Simulation summary

crystal	symmetry	theory	result
K2CuIO6	R3	DFT (r2SCAN)	cell volume (hexagonal axes) 433.8 Å³; number of atoms in the cell 30
CaCoF6	R-3	DFT (r2SCAN)	cell volume (hexagonal axes) 313.9 Å³; number of atoms in the cell 24; volume per atom 13.08 Å³